Calculated properties

samarium aluminate perovskite by PBE+D3 → volume of the unit cell 210.4 Å³, number of atoms in the cell 20
Na2MnSnSe4 (sodium manganese tin selenide) [I-4, tetragonal] by DFT-LDA → volume of the unit cell (Z = 2) 426.5 Å³
Rh2Ba2Si3Ge3 [C2, monoclinic] by BEEF-vdW → volume of the unit cell 416.4 Å³, number of formula units Z 2, volume per atom 20.82 Å³
Nb-Cu-Al-In compound Nb8Cu2AlIn [P422, tetragonal] by r²SCAN-L → volume of the unit cell 208.2 Å³, number of formula units Z 1
SrIrIn3Ga [Pmma] by r2SCAN meta-GGA → volume of the unit cell 277.9 Å³, number of atoms in the cell 12
NiAuC3N3 [P2_1/m, monoclinic] by r2SCAN meta-GGA → volume of the unit cell (16 atoms) 249.1 Å³, volume per atom 15.57 Å³
V-Pd-Ni-Ag compound V6Pd3NiAg2 [C2/m, monoclinic] by MACE-MPA-0 (machine-learned potential) → volume of the unit cell 343.0 Å³, number of atoms in the cell 24, volume per atom 14.29 Å³
Sn2TeS [P4/mmm] by DFT-LDA → volume of the unit cell 108.3 Å³, number of formula units Z 1